tetragonal Sr4SnS5 (I4/m) was studied in HSE06 hybrid DFT, where its calculated minimum direct band gap equals 2.27 eV.

Within optB86b-vdW, orthorhombic IBr (Cmcm) is found to have a calculated minimum direct band gap of 1.29 eV.